Computed values

At the r2SCAN+rVV10 level, LaYTe2 (R3m) shows an absorption cross section per unit volume of a small sphere in water from 400 to 700 nm of 18 μm²/μm³ and an absorption cross section per unit volume of a small sphere in water from 700 to 1350 nm of 13 μm²/μm³.

According to DFT-r2SCAN, HfTaIr2 (P4/mmm) has an absorption cross section per unit volume of a small sphere in water from 400 to 700 nm of 10 μm²/μm³ and an absorption cross section per unit volume of a small sphere in water from 700 to 1350 nm of 7.7 μm²/μm³.

According to r2SCAN+rVV10, lanthanum gold antimonide (La2AuSb4) (No. 115) has an absorption cross section per unit volume of a small sphere in water from 400 to 700 nm of 17 μm²/μm³ and an absorption cross section per unit volume of a small sphere in water from 700 to 1350 nm of 7.7 μm²/μm³.

At the DFT-r2SCAN level, HfPdAgZn intermetallic (No. 216) shows an absorption cross section per unit volume of a small sphere in water from 400 to 700 nm of 23 μm²/μm³ and an absorption cross section per unit volume of a small sphere in water from 700 to 1350 nm of 6.1 μm²/μm³.

At the DFT-r2SCAN level, Y2Zn5Al3 intermetallic (No. 115) shows an absorption cross section per unit volume of a small sphere in water from 400 to 700 nm of 13 μm²/μm³ and an absorption cross section per unit volume of a small sphere in water from 700 to 1350 nm of 5.1 μm²/μm³.

According to DFT-r2SCAN, strontium aluminum germanide (Sr2Al2Ge3) (No. 12) has an absorption cross section per unit volume of a small sphere in water from 400 to 700 nm of 9.3 μm²/μm³ and an absorption cross section per unit volume of a small sphere in water from 700 to 1350 nm of 4.4 μm²/μm³.

At the DFT-r2SCAN level, TaSiAs (P4/nmm) shows an absorption cross section per unit volume of a small sphere in water from 400 to 700 nm of 6.7 μm²/μm³ and an absorption cross section per unit volume of a small sphere in water from 700 to 1350 nm of 3.8 μm²/μm³.

At the DFT-r2SCAN level, SrCoGa5 intermetallic (No. 123) shows an absorption cross section per unit volume of a small sphere in water from 400 to 700 nm of 11 μm²/μm³ and an absorption cross section per unit volume of a small sphere in water from 700 to 1350 nm of 4.0 μm²/μm³.

According to DFT-r2SCAN, BaSrAu2 (Amm2) has an absorption cross section per unit volume of a small sphere in water from 400 to 700 nm of 33 μm²/μm³ and an absorption cross section per unit volume of a small sphere in water from 700 to 1350 nm of 9.4 μm²/μm³.

At the DFT-r2SCAN level, LiZr3Ir4 intermetallic (No. 139) shows an absorption cross section per unit volume of a small sphere in water from 400 to 700 nm of 14 μm²/μm³ and an absorption cross section per unit volume of a small sphere in water from 700 to 1350 nm of 4.3 μm²/μm³.

According to r2SCAN+rVV10, praseodymium titanium antimonide (Pr3TiSb5) (No. 193) has an absorption cross section per unit volume of a small sphere in water from 400 to 700 nm of 13 μm²/μm³ and an absorption cross section per unit volume of a small sphere in water from 700 to 1350 nm of 4.5 μm²/μm³.

According to DFT-r2SCAN, ScRhIrAl intermetallic (No. 216) has an absorption cross section per unit volume of a small sphere in water from 400 to 700 nm of 19 μm²/μm³ and an absorption cross section per unit volume of a small sphere in water from 700 to 1350 nm of 4.3 μm²/μm³.

According to DFT-r2SCAN, ScTaRuRh (F-43m) has an absorption cross section per unit volume of a small sphere in water from 400 to 700 nm of 12 μm²/μm³ and an absorption cross section per unit volume of a small sphere in water from 700 to 1350 nm of 6.4 μm²/μm³.

At the r2SCAN+rVV10 level, Y3Zr2N4 (P-3m1) shows an absorption cross section per unit volume of a small sphere in water from 400 to 700 nm of 38 μm²/μm³ and an absorption cross section per unit volume of a small sphere in water from 700 to 1350 nm of 6.4 μm²/μm³.

At the DFT-r2SCAN level, Tb2MnGa6 intermetallic (No. 225) shows an absorption cross section per unit volume of a small sphere in water from 400 to 700 nm of 11 μm²/μm³ and an absorption cross section per unit volume of a small sphere in water from 700 to 1350 nm of 5.2 μm²/μm³.

At the DFT-r2SCAN level, Y2NiAuC (P4/mmm) shows an absorption cross section per unit volume of a small sphere in water from 400 to 700 nm of 22 μm²/μm³ and an absorption cross section per unit volume of a small sphere in water from 700 to 1350 nm of 7.6 μm²/μm³.

At the DFT-r2SCAN level, titanium gallium nitride (Ti2GaN) (No. 160) shows an absorption cross section per unit volume of a small sphere in water from 400 to 700 nm of 14 μm²/μm³ and an absorption cross section per unit volume of a small sphere in water from 700 to 1350 nm of 5.0 μm²/μm³.

According to DFT-r2SCAN, CaPd2Zn2 (I4/mmm) has an absorption cross section per unit volume of a small sphere in water from 400 to 700 nm of 27 μm²/μm³ and an absorption cross section per unit volume of a small sphere in water from 700 to 1350 nm of 3.4 μm²/μm³.

At the DFT-r2SCAN level, cerium praseodymium promethium nitride (CePr3Pm2N6) (No. 12) shows an absorption cross section per unit volume of a small sphere in water from 400 to 700 nm of 12 μm²/μm³ and an absorption cross section per unit volume of a small sphere in water from 700 to 1350 nm of 11 μm²/μm³.

At the DFT-r2SCAN level, CaLaNi4 intermetallic (No. 216) shows an absorption cross section per unit volume of a small sphere in water from 400 to 700 nm of 16 μm²/μm³ and an absorption cross section per unit volume of a small sphere in water from 700 to 1350 nm of 4.3 μm²/μm³.

According to DFT-r2SCAN, calcium palladium platinum antimonide (Ca2Pd3PtSb4) (No. 115) has an absorption cross section per unit volume of a small sphere in water from 400 to 700 nm of 27 μm²/μm³ and an absorption cross section per unit volume of a small sphere in water from 700 to 1350 nm of 5.6 μm²/μm³.

At the DFT-r2SCAN level, BaRuIn4 intermetallic (No. 51) shows an absorption cross section per unit volume of a small sphere in water from 400 to 700 nm of 16 μm²/μm³ and an absorption cross section per unit volume of a small sphere in water from 700 to 1350 nm of 5.3 μm²/μm³.

According to DFT-r2SCAN, calcium nickel copper antimonide (Ca2NiCu3Sb4) (No. 115) has an absorption cross section per unit volume of a small sphere in water from 400 to 700 nm of 18 μm²/μm³ and an absorption cross section per unit volume of a small sphere in water from 700 to 1350 nm of 8.3 μm²/μm³.

According to DFT-r2SCAN, Ba2AuSn3 intermetallic (No. 69) has an absorption cross section per unit volume of a small sphere in water from 400 to 700 nm of 14 μm²/μm³ and an absorption cross section per unit volume of a small sphere in water from 700 to 1350 nm of 5.1 μm²/μm³.